* In3Ca (I4/mmm): r²SCAN volume-normalised absorption cross-section of a small spherical particle in water over 400–700 nm 12 μm²/μm³, volume-normalised absorption cross-section of a small spherical particle in water over 700–1350 nm 2.3 μm²/μm³
* rhombohedral ferric fluoride (R-3c), T/K = 300: r²SCAN+U intragrain lattice thermal conductivity along a for a grain size of 100 nm 4.8 W/m·K, intragrain lattice thermal conductivity along b for a grain size of 100 nm 4.8 W/m·K, κ_L ∥ c (within one 100 nm grain) 6.6 W/m·K
* cubic double perovskite strontium zinc tungstate, holes in the valence band: HSE06+SOC Seebeck coefficient S at T = 900 K and doping concentration 1e+18 cm⁻³ 838 μV/K, Seebeck coefficient S at T = 900 K and doping concentration 1e+19 cm⁻³ 640 μV/K, Seebeck coefficient S at T = 900 K and doping concentration 1e+20 cm⁻³ 442 μV/K, Seebeck coefficient S at T = 900 K and doping concentration 1e+21 cm⁻³ 248 μV/K
* SiSe2 (silicon(IV) selenide) (I-42d): r²SCAN+rVV10 and r²SCAN (remark: signs depend on the cell's orientation) piezoelectric stress constant (e14) -0.01 C/m², piezoelectric stress constant (e36) 0.11 C/m²
* Ta2SnTe5Se (Cm): optB88-vdW DOS near E_F (about ±0.2 eV) 0.456 states/eV per atom
* Lu2Ba2O5 (P4/mmm): r²SCAN cell volume per atom 17 Å³/atom
* SnLu3Se2(130) slab (Immm): r²SCAN specific surface energy 0.6 J/m^2
* ScB2C2 (Pbam): r²SCAN (remark: without LO-TO splitting) top zone-centre optical mode 1219 cm-1